{"formula": "LaScIn2O6", "sg": "R-3", "case": "on the lattice of LaAlIn2O6", "xc": "GGA-PBEsol", "remark": "without LO-TO splitting", "highest zone-center phonon [cm-1]": 653}
{"formula": "Mn2CoGe", "sg": "Imm2", "xc": "r²SCAN", "states at the Fermi level [per eV per atom]": 0.56}